Compound & Space group & Method & Electron mass (at 14° from [1−10]) [m_e] & Electron mass (at 14° from [110]) [m_e] \\
\hline
C₁₄H₁₁NO₂ & P1̄ & r2SCAN+rVV10 & 5.1 & 7.7 \\